First-principles data

Crystal; Symmetry; System; Theory; Remark; Result
amorphous Ga89Sn11 oxide; -; -; r²SCAN+rVV10; a learned potential made the glass; "minimum thermal conductivity at room temperature (Cahill-Pohl model) 1.1 W/(m K); κ_min (Cahill-Pohl, high-T limit) 1.2 W/(m K); longitudinal sound velocity 5.61 km s⁻¹; S-wave velocity 2.87 km s⁻¹"
Ni2CrSnO6; R3; -; r²SCAN+U; -; D(EF) 0.35 per eV per atom
La-Pt-Cu compound La2PtCu; Pmc2_1, no. 26; -; r²SCAN; -; "perceptual lightness L* 76; a* coordinate in CIELAB color space -2; b* 12; C* 12"
MnCrAsO6; P4_2nm, no. 102; at 300 K; r²SCAN+U; -; "lattice component of thermal conductivity (κl) 41 W/(m K); isotopically pure κph 42 W/(m K); lattice thermal conductivity at a grain size of 100 nm 20 W/(m K); phonon thermal diffusivity 14 mm²/s; isochoric volumetric heat capacity 3.00 MJ/(m³ K); heat-capacity-weighted anharmonic phonon linewidth as a percentage of frequency 0.65"